Calculations on ScPtIn (P-62m) with r2SCAN meta-GGA yield an elastic constant C11 of 188 GPa, an elastic constant C12 of 112 GPa, an elastic constant C13 of 105 GPa, an elastic constant C33 of 116 GPa and an elastic constant C44 of 50.9 GPa.

With r²SCAN+rVV10, we obtain for triclinic VHg₂RbBr₈ (P-1, #2) an average volume per atom of 31.6 A^3/atom.

Calculations on orthorhombic Ni₂Mn₃Cr (Amm2, #38) ((001) biaxial strain, ε = +0.8%) with DFT (PBEsol) yield an electronic density of states near the Fermi level (within about 0.2 eV) of 1.354 states/eV per atom, a strain energy E_s of 1.940 meV atom⁻¹ and an average in-plane stress (tensile positive) of 3.655 GPa.

Calculations on NaBrF6 (R-3m) with DFT-LDA yield a reciprocal of the direction-averaged inverse hole effective mass of 3.294 m_0, a second-order elastic constant C11 of 62.58 GPa, a second-order elastic constant C12 of 27.88 GPa, a second-order elastic constant C13 of 15.15 GPa and a second-order elastic constant C33 of 75.41 GPa.

With r²SCAN+rVV10, we obtain for monoclinic Pu₂NpTl₃Te₆ (C2/m, #12) an energy offset ΔE to the next same-spin valence band of 0.10 eV.

With DFT (PBEsol), we obtain for tetragonal SnMgCs₂Se₄ (I-42m, #121) a lowest Γ-point phonon frequency excluding acoustic modes (imaginary reported as negative) of 45.58 1/cm, a direction-averaged optical dielectric constant of 5.217 and a mean long-wavelength refractive index of 2.284.

With r2SCAN meta-GGA, we obtain for triclinic Ag₂PdS₂O₈ (P-1, #2) an electron Fröhlich parameter α_e of 6.44 and a mean polar LO phonon energy of 37 meV.

With rVV10, we obtain for a two-dimensional crystal of rhombohedral SiTe (R-3m, #166) (1L nanosheet) a cleavage energy of 0.39 J m-2.

With r²SCAN+U, we obtain for monoclinic UCrPb₂O₆ (C2/m, #12) an electron effective mass m_n* (density of states) of 0.36 m_0, a CB effective density of states at room temperature of 5.4e+18 per cm³, a ΔE to next CB (same spin) of 0.64 eV, a hole mass of 19 m_0, a m*_DOS,h of 11 m_0 and a 300 K effective density of valence-band states N_V of 9.7e+20 per cm³.

With r²SCAN with spin–orbit coupling, we obtain for electrons in Hf3TiO8 (I-42m) a maximum PF/τ at room temperature of 9.4 ×10¹⁰ W/(m K² s), a maximum PF/τ at 600 K of 14 ×10¹⁰ W/(m K² s) and a maximum PF/τ at 900 K of 15 ×10¹⁰ W/(m K² s).

With r²SCAN shifted to the HSE06 gap, we obtain for Sr2PtRhO6 (C2/m) a RI at 589 nm (along c) of 4.24, a refractive index at 589 nm for light polarized along b of 4.71 and a RI (589 nm, ⊥ bc plane) of 3.99.

Calculations on rhombohedral Am₃Mg₂Sb₃O₁₄ (R-3m, #166) with r²SCAN shifted to the HSE06 gap yield a RI (long-wavelength limit) of 2.01, a high-frequency relative permittivity of 4.04, a refractive index at a wavelength of 589 nm of 2.12, a Δn(λ → ∞) of 0.057, a birefringence at 589 nm of 0.133 and a direct absorption edge (α = 1 μm⁻¹) of 2.40 eV.

Calculations on Co12Zn2P7 (P-6) with r2SCAN meta-GGA yield a Fermi-level density of states of 0.36 per eV per atom.

Calculations on orthorhombic Ru₃NiP₂ (Pmc2₁, #26) with r2SCAN meta-GGA yield a bulk resistivity times mean free path along the axis where the product is largest of 22.2 ×10⁻¹⁶ Ω m².

Calculations on AcCu3 (P-3) with r²SCAN+rVV10 yield a D_calc of 8.33 g cm⁻³ and a cohesive energy (E_coh) of 4.00 eV per atom.

With HSE06+D3, we obtain for orthorhombic Bi₂TeO₆ (Cmce, #64) a magnetic moment per atom of 0.00 μB per atom.

With HSE06 hybrid DFT, we obtain for Li2InNpO6 (R3) a calculated band-gap energy of 2.84 eV.

Calculations on Mo on Al's site in YAG (Y3Al5O12) (Ia-3d) (site 16a at 0 0 0) with r²SCAN with HSE06 band edges (remark: further charges may be stable) yield a zero-phonon transition energy for electron capture by the q = +2 defect of 3.57 eV, a Franck-Condon shift d_FC for capture of an electron by a center of charge +2 of 0.99 eV, a mean phonon energy ħω for electron capture at q = +2 of 87 meV, a S (Huang–Rhys, lower bound) for e⁻ capture at q = +2 of 11.4, a classical barrier for nonradiative electron capture in the +2 charge state of 1.69 eV and a photoluminescence peak energy for radiative recombination of a conduction-band electron with the defect in charge state +2 of 2.58 eV.

Calculations on orthorhombic ZnAg₂ (Fmmm, #69) with HSE06 hybrid DFT yield an electronic density of states near the Fermi level (within about 0.2 eV) of 0.246 states/eV per atom and a mean Fermi speed of 12.82 10⁵ m/s.

With PBEsol+DMFT, we obtain for rhombohedral Al₄Pt₂V (R-3m, #166) (uniaxial strain ∥ [1-100]: +3%, transverse dimensions constant) (remark: not the ground state) a largest long-lived d-shell local moment in the paramagnetic state of 2.541 μ_B and a maximum equal-time d-shell moment of 2.939 μ_B.

Calculations on orthorhombic InNa₅O₄ (Pbca, #61) with r²SCAN shifted to the HSE06 gap yield a direct absorption edge (α = 1 μm⁻¹) of 3.26 eV, a calculated onset–gap separation (E_onset − E_gap) of 0.01 eV, a direct absorption edge (α = 10 μm⁻¹) of 3.70 eV, a direct contribution to the absorption coefficient at 589 nm of 0.00 per μm and an ideal PCE at 0.5 μm absorber thickness (direct transitions only) of 2.5 %.

With OFR2, we obtain for Nb6FeSb2 (P-62m) (on the lattice of Nb6FeBi2) an electronic density of states near the Fermi level (within about 0.2 eV) of 0.735 states/eV per atom.

With r²SCAN+rVV10, we obtain for monoclinic C₈H₈O₁₄P₂Sn₄ (P2₁/c, #14) a per-atom electron population of the occupied C(2p) states of 2.5, a centroid of the occupied C 2p PDOS (E_VBM = 0) of -5.66 eV, a per-atom electron population of the occupied P(3p) states of 1.3, a centroid of the occupied P 3p PDOS (E_VBM = 0) of -5.90 eV, a per-atom electron population of the occupied O(2p) states of 4.8 and a centroid of the occupied O 2p PDOS (E_VBM = 0) of -4.01 eV.

With DFT-LDA, we obtain for monoclinic Sn₂HgMgAs₂P₂ (C2, #5) (remark: doubtful: the gap is so narrow that the bands may be inverted) a reciprocal of the direction-averaged inverse hole effective mass of 0.457 m_0.